Simulation summary

| compound | space group | method | result |
|---|---|---|---|
| CsKNaPO4 | P213 | DFT-r2SCAN | volume of the unit cell (Z = 4) 546.6 Å³ |
| SrPdSi | P2₁3 | DFT-r2SCAN | volume of the unit cell 278.2 Å³; number of formula units Z 4; volume per atom 23.18 Å³ |
| orthoferrite SmFeO₃ | Pnma | optB88-vdW | volume of the unit cell 234.8 Å³; number of formula units Z 4 |
| Li2HfCl6 | P-31m | r2SCAN+rVV10 | volume of the unit cell 199.9 Å³; number of formula units Z 1; volume per atom 22.21 Å³ |
| MoVSe4 | P-6m2 | rVV10 | volume of the unit cell 127.2 Å³; number of formula units Z 1 |
| AgGaTe2 | R3m | r2SCAN+rVV10 | volume of the unit cell (hexagonal axes) 368.8 Å³; number of atoms in the cell 12 |
| Na₅PaO₅ | C2/m | DFT-r2SCAN | volume of the unit cell 319.2 Å³; number of atoms in the cell 22; volume per atom 14.51 Å³ |
| Ta2MoLi | P4/mmm | HSEsol | volume of the unit cell 62.68 Å³; number of atoms in the cell 4 |
| Na₄Cu₂I₅Cl | C2/m | DFT-PBEsol | volume of the unit cell (24 atoms) 669.0 Å³ |
| Cu₃TiCl₂F₆ | P-1 | r2SCAN+U | volume of the unit cell (Z = 1) 209.6 Å³; volume per atom 17.47 Å³ |
| Zn₃GaAlS₆ | R3m | DFT-PBEsol | volume of the unit cell (hexagonal axes, 33 atoms) 628.6 Å³ |
| SrAl₄O₇ (strontium dialuminate) | C2/c | DFT-PBEsol | volume of the unit cell (48 atoms) 628.4 Å³; volume per atom 13.09 Å³ |
| RbCd2Zn2As3 | P-4m2 | PBE0 | volume of the unit cell (8 atoms) 201.8 Å³; volume per atom 25.22 Å³ |
| SnGe₂C₄Si | I-4 | GFN1-xTB (tight binding) | volume of the unit cell 195.5 Å³; number of formula units Z 2 |
| Cd₂SiS₄ | I-4 | r2SCAN+rVV10 | volume of the unit cell (14 atoms) 317.1 Å³ |
| SnSiO₄ | P2 | DFT-PBEsol | volume of the unit cell 267.0 Å³; number of formula units Z 3 |